Simulation summary

K3CrPu2Te6 (#12) was studied in r2SCAN+rVV10, where its electron effective mass in a direction tilted 2 degrees from the a axis equals 2.5 m0, its b-axis electron effective mass equals 2.8 m0 and its electron mass 2° off the ab-plane normal equals 20 m0. ZnMo2O4 (#2) was studied in r2SCAN+U, where its electron m* (∥ c) equals 2.3 m0 and its electron effective mass in a direction tilted 10 degrees from the a axis equals 16 m0. Fr2NiBr5 (#107) was studied in r2SCAN+U+rVV10, where its conduction-band effective mass parallel to the ab plane equals 1.8 m0 and its electron m* (∥ c) equals 34 m0. Within r2SCAN meta-GGA, In3AlN4 (Cm) is found to have a b-axis electron effective mass of 0.11 m0, an electron mass in a direction 4° away from the perpendicular to the b–c plane of 0.11 m0 and an electron effective mass in a direction tilted 4 degrees from the c axis of 0.13 m0. CaAgF3 (Cmmm) was studied in r2SCAN meta-GGA, where its electron effective mass me* along the a direction equals 0.62 m0, its b-axis electron effective mass equals 0.64 m0 and its electron m* (∥ c) equals 0.77 m0. Within r2SCAN+rVV10, C2H6PONSCl2 (P-1) is found to have an electron effective mass me* (8° off the b-axis) of 1.2 m0, an electron mass in a direction 24° away from the perpendicular to the b–c plane of 1.6 m0 and an electron effective mass at 17° from [101] of 7.9 m0. NaTlPbCl6 (#163) was studied in r2SCAN+rVV10, where its conduction-band effective mass parallel to the ab plane equals 9.8 m0 and its electron m* (∥ c) equals 3.4 m0. KNaFe2Br8 (P-3) was studied in r2SCAN+U+rVV10, where its conduction-band effective mass parallel to the ab plane equals 24 m0. Within r2SCAN meta-GGA, K5PuO6 (#12) is found to have an electron effective mass at 4° from [10−1] of 21 m0 and an electron effective mass at 2° from [101] of 30 m0. mullite-type Al8O5(BO4)(BO3)3 was studied in r2SCAN meta-GGA, where its electron effective mass me* along the a direction equals 0.55 m0, its b-axis electron effective mass equals 0.58 m0 and its electron m* (∥ c) equals 0.83 m0. YAgP2S6 (#163) was studied in r2SCAN+rVV10, where its conduction-band effective mass parallel to the ab plane equals 0.97 m0 and its electron m* (∥ c) equals 21 m0. La3WO6Cl3 (P63/m) was studied in r2SCAN meta-GGA, where its conduction-band effective mass parallel to the ab plane equals 25 m0 and its electron m* (∥ c) equals 2.5 m0.